- cubic Ir3Sn7 (space group Im-3m, cubic), neutral vacant tin site, Wyckoff position 16f (0.16, 0.16, 0.16), in the Sn-rich limit: r²SCAN formation enthalpy 0.6 eV
- LaNiSb2 (space group P4/nmm), neutral Sb-on-Ni antisite, 32-atom cell, from the pure elements: LDA (remark: doubtful: it includes the strain energy of another functional's geometry) formation enthalpy 1.8 eV
- triclinic US2O9 (space group P-1, triclinic), neutral copper interstitial, 24-atom cell, chemical potentials of the pure elements: SCAN+rVV10 (remark: doubtful: it includes the strain energy of another functional's geometry) formation enthalpy 0.6 eV
- beta-MnTe2O5, neutral vacant oxygen site, lattice site 8d, (x, y, z) = (0.19, 0.21, 0.19), μ_O at the O-rich limit: r²SCAN+U formation enthalpy 3.0 eV
- tetragonal Cs3Au2I (space group P4/mmm, tetragonal), neutral vacant iodine site, 24-atom cell, chemical potentials of the pure elements: GGA-PBEsol formation enthalpy 3.1 eV
- tetragonal Sc2Ti2Sn2O (space group I4/mmm, tetragonal), neutral vacant oxygen site, 35-atom cell, chemical potentials of the pure elements: r²SCAN formation enthalpy 5.5 eV
- orthorhombic Ca4Rh (space group Cmce, orthorhombic), neutral vacant calcium site, Wyckoff position 8f (0, 0.16, 0.76), in the Ca-rich limit: r²SCAN+rVV10 formation enthalpy 1.8 eV
- orthorhombic Al2VO4 (space group Pmma, orthorhombic), neutral vacant vanadium site, V-rich: r²SCAN+U formation enthalpy 0.9 eV
- tennantite (Cu12As4S13), neutral vacant copper site, Wyckoff 12e, x = 0.22, y = 0, z = 0, copper-rich growth conditions: r²SCAN formation enthalpy 0.4 eV
- cubic LaAg5 (space group F-43m, cubic), neutral boron interstitial, supercell of 24 atoms, under lanthanum-rich conditions: HSE06 (remark: doubtful: it includes the strain energy of another functional's geometry) formation enthalpy 2.4 eV
- triclinic LaNiCu11 (space group P-1, triclinic), neutral nickel-on-copper antisite defect (next to 8 Cu and 2 Ni), 26-atom cell, chemical potentials of the pure elements: GGA-PBEsol formation enthalpy -0.1 eV
- tetragonal BeZnSe2 (space group P-4m2, tetragonal), neutral beryllium self-interstitial, 32-atom cell, chemical potentials of the pure elements: SevenNet-l3i5 (machine-learned potential) formation enthalpy 1.3 eV